DFT results

formula; symmetry; functional; result
Ag15ZnSiP15N32; I-4; r2SCANh; "cell volume 1400 Å³; number of formula units Z 2"
C14 NbFe2; -; revTPSS; "cell volume (12 atoms) 152.5 Å³; volume per atom 12.71 Å³"